compound & symmetry & functional & result \\
\hline
Mn9Si2Ge & P-3m1 & PET-OMat-S (machine-learned potential) & volume of the conventional unit cell (Z = 1) 143.0 Å³ \\
Sc3GaAlN5 & I4mm, no. 107 & PET-MAD-S 1.6 (machine-learned potential) & volume of the conventional unit cell 208.9 Å³; number of atoms in the cell 20 \\
Hf2ZrLiN & P4/mmm, no. 123 & PET-OMat-S (machine-learned potential) & volume of the conventional unit cell 87.75 Å³; number of formula units Z 1 \\
Ba2CaScTi2O9 & P-3m1, no. 164 & DFT-HSE06 & volume of the conventional unit cell 192.1 Å³; number of atoms in the cell 15; volume per atom 12.81 Å³ \\